Formula; Symmetry; Method; Result
magnesium gallium boride MgGaB₆; #64; r2SCAN+rVV10; volume of the conventional unit cell (Z = 8) 605.4 Å³
tetradymite-type Sb₂SeTe₂; -; r2SCAN+D3(BJ); volume of the conventional unit cell (hexagonal axes, 15 atoms) 462.2 Å³
rubidium lithium cerium fluoride Rb₂LiCeF₆; #225; r2SCAN+U; "volume of the conventional unit cell (40 atoms) 662.4 Å³; volume per atom 16.56 Å³"
Ni-Pd compound Ni₅Pd; #155; DFT-r2SCAN; volume of the conventional unit cell (hexagonal axes, Z = 3) 205.3 Å³
Cu₂SiTe₃; #9; r2SCAN+rVV10; "volume of the conventional unit cell (24 atoms) 614.4 Å³; volume per atom 25.60 Å³"
RbAuBr3; C2/m; DFT-r2SCAN; volume of the conventional unit cell (Z = 4) 682.4 Å³
Be2SnPbPAs3; P1; DFT-PBEsol; "volume of the conventional unit cell 174.1 Å³; number of atoms in the cell 8"
scandium(II) chloride; #164; DFT-PBEsol; "volume of the conventional unit cell 69.24 Å³; number of atoms in the cell 3"
lanthanum silver oxide LaAgO₃; #221; DFT-r2SCAN; "volume of the conventional unit cell 66.93 Å³; number of atoms in the cell 5"
CsAg; Pm-3m; PET-MAD-S 1.6 (machine-learned potential); "volume of the conventional unit cell (2 atoms) 85.79 Å³; volume per atom 42.89 Å³"
Li₃B₂Cl₉; #2; r2SCAN+rVV10; "volume of the conventional unit cell 598.9 Å³; number of formula units Z 2; volume per atom 21.39 Å³"
scandium aluminum nitride Sc₃AlN₄; #47; DFT-PBEsol; "volume of the conventional unit cell 169.0 Å³; number of atoms in the cell 16"
Pt4Sn3SiS4; P1; DFT-PBEsol; "volume of the conventional unit cell 219.8 Å³; number of formula units Z 1"
yttrium zirconium oxide Y₂ZrO₅; #11; DFT-r2SCAN; "volume of the conventional unit cell (16 atoms) 220.8 Å³; volume per atom 13.80 Å³"
scandium rhodium cobalt boride ScRh₂CoB; #123; DFT-r2SCAN; volume of the conventional unit cell (Z = 1) 65.56 Å³
indium aluminum antimonide InAlSb₂; #156; DFT (LDA); "volume of the conventional unit cell 123.3 Å³; number of atoms in the cell 4"
indium rhodium nickel carbide InRh₂NiC; #123; MACE-MPA-0 (machine-learned potential); volume of the conventional unit cell (5 atoms) 65.03 Å³
V-Cr-Ir compound V₂CrIr₉; #123; MACE-MPA-0 (machine-learned potential); "volume of the conventional unit cell (Z = 1) 169.4 Å³; volume per atom 14.12 Å³"
Cd₃Zn₃S₂Te₄; #8; DFT-r2SCAN; volume of the conventional unit cell (24 atoms) 683.5 Å³
Bi₃AsS₆; #11; r2SCAN+rVV10; "volume of the conventional unit cell (20 atoms) 514.2 Å³; volume per atom 25.71 Å³"
hafnium niobium titanium carbide HfNb₂TiC₄; #10; r2SCAN+SOC; "volume of the conventional unit cell 90.22 Å³; number of formula units Z 1; volume per atom 11.28 Å³"
CaTi5Ag; C2/m; DFT-r2SCAN; volume of the conventional unit cell (Z = 12) 1683 Å³
YHfF7; P21; DFT-r2SCAN; "volume of the conventional unit cell (18 atoms) 276.3 Å³; volume per atom 15.35 Å³"
hafnium niobium oxide HfNb₃O₈; #47; PET-OMat-S (machine-learned potential); volume of the conventional unit cell (12 atoms) 149.4 Å³
BaHgOTe; #36; vdW-DF-cx; volume of the conventional unit cell (Z = 4) 447.4 Å³
Ga₂AsSb; #31; PET-MAD-S 1.6+D3(BJ) (machine-learned potential); "volume of the conventional unit cell 404.7 Å³; number of formula units Z 4"
HfNTe; #129; DFT-r2SCAN; "volume of the conventional unit cell 134.7 Å³; number of atoms in the cell 6"
Li-Zn compound Li₃Zn; #164; DFT (LDA); "volume of the conventional unit cell 62.84 Å³; number of atoms in the cell 4"
karrooite (MgTi2O5); Cmcm; DFT-PBE; "volume of the conventional unit cell 372.7 Å³; number of atoms in the cell 32"
zinc indium aluminum oxide Zn₂InAl₃O₈; #166; DFT-PBEsol; "volume of the conventional unit cell (hexagonal axes) 430.6 Å³; number of formula units Z 3"
Ti₇Ge₁₆OsO₄₈; #3; DFT-HSE06; "volume of the conventional unit cell (72 atoms) 928.1 Å³; volume per atom 12.89 Å³"
Zn₄SSeTe₂; #121; Stillinger-Weber (force field); "volume of the conventional unit cell (16 atoms) 398.7 Å³; volume per atom 24.92 Å³"